Formula  Symmetry  Functional  Result
VWMoPd  I4mm  DFT-PBEsol  unit-cell volume 469.7 Å³; number of atoms in the cell 32
SnPbGe3Si3  Pm  r²SCAN+SOC  cell volume (Z = 1) 199.0 Å³; volume per atom 24.88 Å³
NaGeTe  P4/nmm, No. 129  DFT-r2SCAN  unit-cell volume (6 atoms) 156.8 Å³
CoNiB2  Amm2, No. 38  DFT-r2SCAN  volume of the conventional unit cell (8 atoms) 62.48 Å³; volume per atom 7.810 Å³
corundum-type Mg4Ta2O9  P-3c1  MACE-MPA-0 (machine-learned potential)  conventional cell volume 335.5 Å³; number of formula units Z 2
ordered ZnS0.5Te0.5  R3m, No. 160  DFT-PBEsol  unit cell volume (hexagonal axes) 280.1 Å³; number of atoms in the cell 12; volume per atom 23.34 Å³
CoAuCu2Sn4  P3m1, No. 156  revTPSS  conventional cell volume 147.8 Å³; number of formula units Z 1; volume per atom 18.47 Å³
NaAgSc2O4  P6_3/mmc, No. 194  r²SCAN+rVV10  cell volume 200.6 Å³; number of atoms in the cell 16
Y2AlGaO6  R3, No. 146  MACE-MPA-0 (machine-learned potential)  volume of the conventional unit cell (hexagonal axes, 30 atoms) 330.2 Å³
Si6C5Sn  Pmm2, No. 25  GFN1-xTB (tight binding)  cell volume (12 atoms) 154.5 Å³
Sr3La4O9  R32, No. 155  MACE-MPA-0 (machine-learned potential)  cell volume (hexagonal axes) 907.0 Å³; number of atoms in the cell 48
ZrTiFe4  P-3m1  DFT-r2SCAN  cell volume V 169.8 Å³; number of atoms in the cell 12; volume per atom 14.15 Å³
beta-indium triiodide  -  DFT (LDA)  unit-cell volume 615.6 Å³; number of formula units Z 4; volume per atom 38.48 Å³
BaP  P-6m2, No. 187  DFT-r2SCAN  volume of the unit cell (4 atoms) 135.7 Å³
ZrNi2Si3  I4/mmm  DFT-r2SCAN  unit cell volume 334.6 Å³; number of atoms in the cell 24
Mg2PtO4  Cmmm, No. 65  MACE-MPA-0 (machine-learned potential)  conventional cell volume (Z = 2) 161.2 Å³
HfSnF8  P2, No. 3  PET-MAD-S 1.6+D3(BJ) (machine-learned potential)  unit cell volume 119.2 Å³; number of atoms in the cell 10; volume per atom 11.92 Å³
Au2Zn3  R-3m, No. 166  r²SCAN+D3(BJ)  unit cell volume (hexagonal axes, 15 atoms) 226.7 Å³
ZnGeO3  R-3c  DFT-PBEsol  unit cell volume (hexagonal axes) 330.1 Å³; number of formula units Z 6
rhombohedral elemental antimony  -  DFT-PBEsol  volume of the unit cell (hexagonal axes, 6 atoms) 179.3 Å³; volume per atom 29.88 Å³
KYPb2O6  I-42m, No. 121  MACE-MPA-0+D3(BJ) (machine-learned potential)  conventional cell volume (20 atoms) 292.5 Å³; volume per atom 14.63 Å³
Zn8S6TeSe  Pm, No. 6  r²SCAN0+SOC  unit-cell volume 335.7 Å³; number of atoms in the cell 16
Lu4Si3GeO14  Pm, No. 6  r²SCAN+rVV10  unit cell volume (22 atoms) 271.7 Å³
Ta11Mo  Immm, No. 71  PET-MAD-S 1.6 (machine-learned potential)  volume of the conventional unit cell 430.2 Å³; number of formula units Z 2; volume per atom 17.93 Å³
Hf4CoNi3Ge4  I-42m, No. 121  PET-OMat-S (machine-learned potential)  unit cell volume 375.0 Å³; number of atoms in the cell 24
Fe2Ge3  P-4c2  HSEsol  cell volume V (Z = 4) 282.8 Å³
CuGaGeS4  I-4, No. 82  DFT-r2SCAN  unit-cell volume (14 atoms) 282.1 Å³; volume per atom 20.15 Å³
Zr2FePt3  R-3m  PET-OMat-S (machine-learned potential)  unit cell volume (hexagonal axes) 303.8 Å³; number of formula units Z 3
bcc iridium  -  DFT-r2SCAN  conventional cell volume 29.82 Å³; number of atoms in the cell 2; volume per atom 14.91 Å³
SrPdZnAl2  I4mm, No. 107  optB88-vdW  conventional cell volume 206.5 Å³; number of atoms in the cell 10; volume per atom 20.65 Å³
Heusler Pd2ZrSn  -  rVV10  volume of the conventional unit cell (Z = 4) 298.7 Å³; volume per atom 18.67 Å³
GeS2 (germanium disulphide)  P4_2/nmc, No. 137  PET-OMat-S+D3(BJ) (machine-learned potential)  unit cell volume (Z = 2) 129.4 Å³; volume per atom 21.56 Å³